According to DFT-r2SCAN, Li4RhH6 (lithium rhodium hydride) (space group No. 167) has a real relative permittivity (n² − k²) at 633 nm of -2.4 and a dielectric loss factor ε″ at 633 nm wavelength of 0.72. According to DFT-r2SCAN, intermetallic NdPtSn (space group No. 189) has a reflectance at 450 nm of 47 %, a reflectance at 550 nm of 51 %, a reflectance at 633 nm of 52 % and a reflectance at 650 nm of 52 %. According to MS2, gray As (space group R-3m) has a G (polycrystalline average) of 39.5 GPa, an isotropic Young's modulus of 93.9 GPa, an isotropic Poisson's ratio of 0.189, an elastic stiffness coefficient c11 of 147 GPa, an elastic stiffness coefficient c12 of 45.7 GPa and an elastic stiffness coefficient c13 of 28.2 GPa. In the lab, As (R-3m) shows a Young's modulus of 75.8 GPa, a C11 of 130 GPa (trigonal, single crystal, 298 K), a C12 of 30.3 GPa (trigonal, single crystal, 298 K) and a C13 of 64.3 GPa (trigonal, single crystal, 298 K). At the DFT-HSE06 level, NbWV2Ge2 (niobium tungsten vanadium germanide) (space group No. 99) (remark: doubtful: the cell is unstable against strain in DFT) shows an elastic stiffness coefficient c11 of 224.3 GPa, an elastic stiffness coefficient c12 of 277.6 GPa, an elastic stiffness coefficient c13 of 141.6 GPa, an elastic stiffness coefficient c33 of 396.1 GPa and an elastic stiffness coefficient c44 of 95.56 GPa. At the DFT-HSE06 level, a substitutional holmium impurity at the antimony site in GeSb4S7 (space group No. 11) (site multiplicity 2, Wyckoff letter e, coordinates 0.85 0.25 0.45) (remark: 4f levels left out) shows a charge-state transition level (2+/0) referenced to the VBM of 0.16 eV, a charge-state transition level (2+/0) under the CBM of 1.47 eV, a charge-state transition level (0/2-) referenced to the VBM of 1.56 eV and a charge-state transition level (0/2-) under the CBM of 0.07 eV. At the DFT-HSE06 level, KNa4Ag3F12 (space group Im-3) shows a calculated E_gap of 0.00 eV. At the SevenNet-l3i5 (machine-learned potential) level, MgCdZnSe2S (space group No. 1) shows a volume of 25.5 Å^3/atom. According to DFT-r2SCAN, La12InSi5 (lanthanum indium silicide) (space group No. 71) has a per-atom electron population of the occupied In(5p) states of 2.4, an In 5p-band center vs. EF (occupied states) of -0.97 eV, a per-atom electron population of the occupied Si(3p) states of 2.8 and a Si 3p-band center vs. EF (occupied states) of -2.16 eV.